Simulation summary

We ran DFT (r2SCAN) on Er1 Ga4 Ti2 (I4/mmm, no. 139) (remark: metallic, and in good metals electrons carry most of the heat) and found that its bulk/shear modulus ratio is 1.62, its longitudinal wave velocity is 5.08 km s⁻¹, its sound velocity vT (shear mode) is 2.96 km s⁻¹, its vm is 3.28 km s⁻¹, its TD is 376 K and its minimum phonon thermal conductivity is 0.91 W/(m K).
We ran DFT (r2SCAN) on NbWMoMn (F-43m) and found that its Drude plasma frequency is 3.22 eV, its Fermi-surface rms average of vF is 4.18 ×10⁵ m/s and its interconnect figure of merit ρλ is 22.3 ×10⁻¹⁶ Ω m².
When La1 Si16 Sr7 (Cmmm, no. 65) is calculated with r2SCAN+rVV10, the rigidity modulus is 28 GPa and the elastic modulus (E) is 73 GPa.
We ran PET-OMAD-S (machine-learned potential) on ordered Cs0.5Rb0.5CaAs0.5Sb0.5 (P4mm, no. 99) and found that its lowest ω_opt(Γ) (< 0 if imaginary) is 41.58 cm-1.
When In9 Ni2 Sr1 (P6/mmm, no. 191) is calculated with DFT (r2SCAN), the rigidity modulus is 15.1 GPa, the elastic modulus (E) is 41.8 GPa, the lateral contraction ratio ν is 0.38, the volumetric mass density is 7.24 g/cm^3, the bulk modulus is 57.2 GPa and the universal elastic anisotropy index is 1.1.
We ran DFT (r2SCAN) on Cu2 Ga1 Ge1 La1 (P4/nmm, no. 129) and found that its hyperbolic bandwidth is 0.00 eV and its average interband contribution to Im(ε) in the 800–2500 nm range is 25.
We ran MS-PBEl on ordered LiNbSe1.5S0.5 (P3m1, no. 156) and found that its theoretical direct gap Eg,dir is 1.165 eV.
When As2 Sn2 Sr1 (R-3m, no. 166) is calculated with r2SCAN+rVV10, the Sr RMS displacement per axis at 0 K is 0.044 angstrom, the Sn RMS displacement per axis at 0 K is 0.041 angstrom and the As RMS displacement per axis at 0 K is 0.043 angstrom.
When a cubic beryllium telluride (110)/cubic gallium arsenide (110) junction is calculated with r2SCAN+rVV10, the valence band lineup (BeTe measured from GaAs) is -0.19 eV.
We ran DFT (r2SCAN) on Au2 Ba8 Cu1 (C2/m, no. 12) and found that its formation energy per atom is -0.29 eV/atom.
When B1 F4 Hg3 I2 O2 (P2_1/c, no. 14) is calculated with r2SCAN+rVV10, the energy gain ΔE of the lowest spin order identified, collinear or noncollinear, vs. the candidate's own order is 0.0 meV per magnetic atom, the energy gain of noncollinear order at fixed geometry is 0.0 meV per magnetic atom, the noncollinear stabilization energy relative to the most stable collinear configuration is 0.0 meV per magnetic atom, the energy gain of noncoplanar order over the lowest coplanar or collinear state is 0.0 meV per magnetic atom, the ΔE = E(FM) − E(lowest order, noncollinear included) is 4 meV per magnetic atom and the magnetisation with non-collinear order allowed is 0.00 T.
We ran DFT (r2SCAN) on a Pt2 Se2 Y7(100) slab (Imm2, no. 44) (terminated by Pt2 Se2 Y7 over Pt2 Se2 Y7) and found that its vacuum work function is 3.09 eV.